Calculations on amorphous silicon yttrium magnesium oxynitride (Y/(Si+Y+Mg) = 0.3, Mg/(Si+Y+Mg) = 0.13, N/(N+O) = 0.55) with DFT (r2SCAN) (remark: a learned potential made the glass) yield a static dielectric constant of 12.7. Calculations on amorphous Se0.61Sb0.3P0.09 with DFT (r2SCAN) (remark: a learned potential made the glass) yield a static dielectric constant of 24.5. With r2SCAN+rVV10, we obtain for amorphous S0.84Sb0.16 (remark: a learned potential made the glass) a static dielectric constant of 9.38. Calculations on amorphous Si0.85Sr0.15O1.85 with DFT (r2SCAN) (remark: a learned potential made the glass) yield a static dielectric constant of 5.686. Calculations on amorphous Si0.7P0.3O2.15 with DFT (r2SCAN) (remark: a learned potential made the glass) yield a static dielectric constant of 4.37. Calculations on amorphous S0.77As0.23 with DFT (r2SCAN) (remark: a learned potential made the glass) yield a static dielectric constant of 6.20. With DFT (r2SCAN), we obtain for amorphous Se0.62Ge0.28S0.1 (remark: a learned potential made the glass) a static dielectric constant of 6.999. With DFT (r2SCAN), we obtain for amorphous Al0.57Si0.19Lu0.15Ba0.09O1.55 (remark: a learned potential made the glass) a static dielectric constant of 8.393. Calculations on amorphous Si48Al29La23 oxide with DFT (r2SCAN) (remark: a learned potential made the glass) yield a static dielectric constant of 9.165. With DFT (r2SCAN), we obtain for amorphous Se0.8Te0.14Sb0.06 (remark: a learned potential made the glass) a static dielectric constant of 13.343. With DFT (r2SCAN), we obtain for amorphous Nb0.4Ti0.34La0.26O2.07 (remark: a learned potential made the glass) a static dielectric constant of 23.820. With DFT (r2SCAN), we obtain for amorphous Zr0.51Ta0.34Al0.15O2.1 (remark: a learned potential made the glass) a static dielectric constant of 19.358. Calculations on amorphous Hf0.56La0.23Al0.21O1.78 with DFT (r2SCAN) (remark: a learned potential made the glass) yield a static dielectric constant of 18.388. Calculations on amorphous Ge36As27P7Te30 with DFT (r2SCAN) (remark: a learned potential made the glass) yield a static dielectric constant of 22.550. Calculations on amorphous Si0.92Ti0.08Ox with DFT (r2SCAN) (remark: a learned potential made the glass) yield a static dielectric constant of 4.12. Calculations on amorphous Te0.38Se0.37Ge0.25 with DFT (r2SCAN) (remark: a learned potential made the glass) yield a static dielectric constant of 15.700. With DFT (r2SCAN), we obtain for amorphous Al0.92Sr0.08O1.46 (remark: a learned potential made the glass) a static dielectric constant of 9.29. With DFT (r2SCAN), we obtain for amorphous B0.53Si0.47O1.73 (remark: a learned potential made the glass) a static dielectric constant of 3.524.